First-principles data

tetragonal AgCu (P4/mmm, tetragonal), -2.25% [110] uniaxial strain by r2SCAN → ⟨ε_⊥⟩ 0.926 %
Hf3ZrS8 (R-3m), +2.4% uniaxial strain along [1-100] by HSE06+D3 → ⟨ε_⊥⟩ -0.468 %
rhombohedral Li₆UO₆ (R3̄m, rhombohedral), +1% [11̄00] uniaxial strain by r2SCAN → ⟨ε_⊥⟩ -0.295 %
trigonal CoNi₃Cu₂ (P3m1, trigonal), +1.2% [112̄0] uniaxial strain by PBEsol → ⟨ε_⊥⟩ -0.356 %